Simulation summary

Q: What does r2SCAN+rVV10 give for tetragonal intermetallic Fe$_{2}$NiPdAl$_{4}$ (P4/mmm)?
A: The heat of formation is -0.49 eV/atom.

Q: What does r²SCAN give for Zr3TiZn8 (R3m)?
A: The plasma frequency is 3.58 eV, the √⟨v_F²⟩ is 4.34 ×10⁵ m/s, the figure of merit ρ$_{0λ}$ is 17.5 ×10⁻¹⁶ Ω m², the minimum plasma frequency is 3.51 eV, the ħω_p (max) is 3.62 eV and the ρλ product along the best axis is 17.1 ×10⁻¹⁶ Ω m².

Task: estimate the r²SCAN result for tetragonal intermetallic Ti$_{5}$Rh$_{4}$Ir (P4/mmm).
Answer: free-carrier plasma energy without interband screening 4.68 eV, minimum Drude plasma frequency over polarization directions 4.39 eV, energy of the lowest plasmon mode 11.99 eV, solar-weighted absorptance of an optically thick sample 42 %, VLT (10 nm film) 21 % and energy width ΔE of the hyperbolic window 0.00 eV

Q: What does vdW-DF-cx give for orthorhombic intermetallic Ni$_{2}$MnFe (Pmm2)?
A: The magnetization M is 1.26 μ_B/atom.

Q: What does HSE06 give for orthorhombic BiBrSe (Pnma)?
A: The electronic part of the relative permittivity (ε$_{el}$) is 7.74, the optical refractive index is 2.78, the birefringence is 0.534, the optical reflectivity at photon energies below E$_{g}$ is 0.222 and the optical polarizability is 14.8 Å³ per formula unit.

Q: What does r2SCAN+U give for Ag2FeNpO6 (C2/m)?
A: The density of states effective mass for electrons is 8.7 mₑ, the conduction-band effective DOS at 300 K is 6.4e+20 per cm³, the energy separation to the next conduction band of the same spin is 0.07 eV, the hole mass is 3.2 mₑ, the hole DOS mass m$_{dh}$ is 4.7 mₑ and the effective density of states in the valence band at 300 K is 2.6e+20 per cm³.

Task: estimate the r²SCAN result for tetragonal Rb$_{3}$AuH$_{6}$ (rubidium gold hydride) (I4/mmm).
Answer: d$_{NN}$(Au–H) 1.63 Å and d$_{NN}$(Rb–H) 2.76 Å

Task: estimate the r²SCAN result for α-Zr2O(PO4)2 (C2/m).
Answer: calculated minimum direct energy gap 5.06 eV

Task: estimate the rVV10 result for triclinic C$_{8}$H$_{9}$NSe (P$\bar{1}$).
Answer: lowest ω$_{opt}$(Γ) (< 0 if imaginary) 47.02 1/cm

Q: What does r²SCAN give for triclinic Ca$_{2}$MnN$_{3}$ (calcium manganese nitride) (P$\bar{1}$) (at 600 K)?
A: The intragrain lattice thermal conductivity along a for a grain size of 100 nm is 1.4 W/m·K, the lattice thermal conductivity along the b axis within a single 100 nm grain is 2.3 W/m·K and the grain-interior phonon thermal conductivity parallel to c at 100 nm grain size is 2.4 W/m·K.

Q: What does PBEsol give for ScGaB2O6 (R-3)?
A: The harmonic average of the effective mass of holes over crystal directions is 2.039 mₑ.

Task: estimate the r2SCAN+rVV10 result for monoclinic KMnPSe$_{5}$ (C2/m).
Answer: magnetization M 0.00 μ_B/atom

Q: What does r2SCAN+rVV10 give for amorphous Si$_{71}$H$_{19}$O$_{10}$ (mass density 2.207 g cm⁻³) (remark: a learned potential made the glass)?
A: The mean Born effective charge of hydrogen is -0.57 e, the mean Born effective charge of oxygen is -2.44 e and the mean Born effective charge of silicon is 0.50 e.

Q: What does r²SCAN give for the (20-23) surface of Rh3Sn2Bi (P6/mmm)?
A: The work function φ is 4.52 eV.

Q: What does r²SCAN give for rhombohedral intermetallic CaZnAl (R$\bar{3}$m)?
A: The optical absorption per unit volume of a small spherical particle in water between 400 and 700 nm is 21 μm²/μm³ and the optical absorption per unit volume of a small spherical particle in water between 700 and 1350 nm is 3.5 μm²/μm³.

Task: estimate the r2SCAN+rVV10 shifted to the HSE06 gap result for rhombohedral intermetallic Rb$_{2}$K$_{2}$ZnBi$_{2}$ (R$\bar{3}$m).
Answer: n$_{⊥c}$ (λ = 589 nm) 2.64 and n$_{c}$(589 nm) 4.29

Q: What does r2SCAN with HSE06 band edges give for a $\mathrm{S_{Zn}}$ center in tetragonal P$_{2}$S$_{8}$Zn$_{3}$ (P$\bar{4}$n2) (site 4h at 0 0.5 0.02, in the growth that favours it most) (remark: further charges may be stable)?
A: The ΔE$_{f}$(q = 0) with the Fermi energy at the VBM is 1.29 eV, the ΔE$_{f}$(q = -1) with the Fermi energy at the VBM is 2.81 eV and the ΔE$_{f}$(q = -2) with the Fermi energy at the VBM is 4.74 eV.

Q: What does r2SCAN+rVV10 give for SrSn2Br6·5H2O (C2/c)?
A: The pressure coefficient of the band gap dE_g/dP is -68.8 meV/GPa, the calculated V(dE_g/dV) is 1.30 eV, the calculated change in the smallest direct energy gap per unit volumetric strain is 0.78 eV and the bulk modulus B is 18.8 GPa.

Task: estimate the PBEsol result for Pd (R-3m).
Answer: lowest ω$_{opt}$(Γ) (< 0 if imaginary) 67.68 1/cm

Q: What does r²SCAN give for orthorhombic intermetallic Sr$_{2}$RhZn (Amm2)?
A: The CIE 1976 lightness is 77, the redness (a*) is -2, the b* coordinate in CIELAB colour space is 2 and the C* value in CIELAB color space is 3.

Q: What does MS-B86bl give for monoclinic CSi$_{2}$Sn (P2/m)?
A: The atomic volume is 18.7 Å3/atom.

Task: estimate the r²SCAN result for amorphous Pd$_{40}$Cu$_{30}$Ni$_{10}$P$_{20}$ (remark: a learned potential made the glass; this method failed its lab check).
Answer: κ$_{tot}$ at 600 K 10.0 W/m·K

Q: What does r2SCAN+U give for TmMnO3 (P63cm)?
A: The C11 is 244 GPa, the C12 is 125 GPa, the C13 is 131 GPa, the C33 is 352 GPa and the C44 is 106 GPa.

Task: estimate the r²SCAN result for tetragonal intermetallic Ba$_{4}$Mg$_{3}$Ag (P4/mmm).
Answer: optical absorption per unit volume of a small spherical particle in water between 400 and 700 nm 27 μm²/μm³ and optical absorption per unit volume of a small spherical particle in water between 700 and 1350 nm 13 μm²/μm³